Simulation summary

crystal & space group & theory & heat of formation [eV per atom] \\
\hline
RbZnP (rubidium zinc phosphide) & P6$_3$/mmc & hybrid DFT (HSE06) & -0.5 \\
Ti$_2$CAs & R3m & DFT (r2SCAN) & -0.9 \\